| formula | space group | method | result |
|---|---|---|---|
| perovskite CaTiO$_3$ | Pnma | rigid-ion Morse (force field) | unit cell volume (Z = 4) 224.7 Å³ |
| delafossite PdCoO$_2$ | - | r2SCAN meta-GGA | volume of the conventional unit cell (hexagonal axes, 12 atoms) 122.8 Å³ |
| YAg8Ga7Te8S8 | P1 | HSEsol | volume of the conventional unit cell (32 atoms) 815.7 Å³ |
| LaOsH$_6$ | R$\bar{3}$m | SCAN+rVV10 | conventional cell volume (hexagonal axes) 224.4 Å³; number of atoms in the cell 24 |
| alpha-USi$_2$ | - | DFT (PBE) | unit cell volume (12 atoms) 216.7 Å³ |
| Hf3ZrSe8 | C2/m | DFT (PBE) | unit-cell volume 606.3 Å³; number of atoms in the cell 24; volume per atom 25.26 Å³ |
| La22EuThCu24Bi32 | I-4 | r²SCAN+rVV10 | unit cell volume 4019 Å³; number of atoms in the cell 160 |
| TeAsCl | P3m1 | rVV10 | cell volume V 82.91 Å³; number of atoms in the cell 3 |
| PbCdTe$_2$ | Pmn2$_1$ | DFT (PBE) | conventional cell volume 278.5 Å³; number of atoms in the cell 8; volume per atom 34.82 Å³ |
| SrCuSbS$_3$ | Pbam | r2SCAN meta-GGA | unit cell volume (48 atoms) 1130 Å³ |
| LaPdIn2Si | Imm2 | r2SCAN meta-GGA | unit cell volume 222.0 Å³; number of formula units Z 2 |
| CdO | F$\bar{4}$3m | DFT (PBE) | unit-cell volume 136.9 Å³; number of formula units Z 4 |
| SrB2O4 | C2 | DFT (PBE) | volume of the unit cell 178.4 Å³; number of atoms in the cell 14 |
| Sn | P6$_3$/mmc | DFT (PBE) | unit cell volume (8 atoms) 293.8 Å³; volume per atom 36.73 Å³ |
| SnGeSSe$_3$ | Pm | r²SCAN+D3(BJ) | unit-cell volume 285.9 Å³; number of formula units Z 2 |
| PbCd$_5$Te$_3$S$_3$ | P1 | SOGGA | unit cell volume (Z = 1) 358.0 Å³ |
| LiFe$_6$Ge$_4$ | R$\bar{3}$m | DFT (PBEsol) | cell volume (hexagonal axes) 407.7 Å³; number of atoms in the cell 33 |
| CdZn$_4$Te$_5$ | I$\bar{4}$ | HSEsol | unit cell volume 581.2 Å³; number of formula units Z 2 |
| MgCu2SiS3Se | Cm | r2SCAN meta-GGA | cell volume (Z = 2) 309.2 Å³ |
| Ta$_9$O$_{21}$(PO$_4$) | P4/n | r2SCAN meta-GGA | unit cell volume 933.8 Å³; number of atoms in the cell 70 |
| Fe$_6$SiGe$_2$ | P$\bar{6}$2m | MACE-MPA-0 (machine-learned potential) | cell volume V 108.6 Å³; number of formula units Z 1 |
| AlN | F-43m | PBEsol+D3(BJ) | unit-cell volume 82.90 Å³; number of formula units Z 4 |
| GeV$_2$O$_6$ | P4$_2$/mnm | r2SCAN meta-GGA | cell volume (18 atoms) 173.2 Å³ |
| CaLuAlO4 | I4mm | r2SCAN meta-GGA | volume of the conventional unit cell 153.3 Å³; number of formula units Z 2; volume per atom 10.95 Å³ |